Computed values

formula & theory & remark & result \\
\hline
SrHg(100)/BaGeO3(001) & r2SCAN+rVV10 & this method failed a lab check: work of separation & W_sep 0.463 J/m2 \\
ZrSiS(001)/Ni2Si(100) & r2SCAN+rVV10 & - & W_sep 1.85 J/m2; shortest interfacial contact distance 2.12 Å; contact potential difference V_CPD 0.222 eV \\
F-43m InAs(110) on F-43m SiC(110) & r2SCAN+rVV10 & - & W_sep 1.59 J/m2; shortest interfacial contact distance 2.26 Å; interface dipole potential -0.46 eV \\
KF(100)/Na4OI2(001) & r2SCAN+rVV10 & - & W_sep 0.170 J/m2; shortest interfacial contact distance 2.39 Å; interface dipole potential -1.37 eV \\
F-43m SiC(110) on P42/mnm CoF2(110) & r2SCAN+rVV10 & - & W_sep 2.03 J/m2; shortest interfacial contact distance 1.72 Å; interface dipole potential 0.04 eV \\
Fe(100)/CrN(100) & r2SCAN+rVV10 & this method failed a lab check: work of separation & W_sep 3.97 J/m2 \\
MnGa(001)/ZnTe(100) & r2SCAN+rVV10 & this method failed a lab check: work of separation & W_sep 1.82 J/m2 \\
rhombohedral MoS2(0001)/AlSb(111)B & r2SCAN+rVV10 & - & W_sep 0.35 J/m2; shortest interfacial contact distance 2.43 Å; interface dipole potential 0.33 eV \\
NbIr3(110)/HfC(100) & r2SCAN+rVV10 & - & W_sep 3.60 J/m2; shortest interfacial contact distance 2.10 Å; contact potential difference V_CPD 0.48 eV \\
FeRh(100)/Sr2NI(11-20) & r2SCAN+rVV10 & this method failed a lab check: work of separation & W_sep 1.26 J/m2 \\
film of Pd(111) on zabuyelite-structured Li2CO3(001) & r2SCAN+rVV10 & this method failed a lab check: a work of adhesion's change between two substrates & W_sep 0.52 J/m2; min(W_sep, 2γ_metal) 0.52 J/m2; Young–Dupré contact angle 137 deg \\
Nb6C5(021)/cubic PbTiO3(100) & r2SCAN+rVV10 & this method failed a lab check: work of separation & W_sep 2.26 J/m2 \\